Computed values

MnPd5 in P-62m, +6.75% shear strain between [1-100] and [11-20] by DFT-PBEsol (remark: not the ground state) -> lowest zone-center optical phonon frequency (negative if imaginary) 93.76 1/cm
BaCdIn3 in I-4m2, -1% uniaxial strain along [100] by DFT-PBEsol -> lowest zone-center optical phonon frequency (negative if imaginary) 31.14 1/cm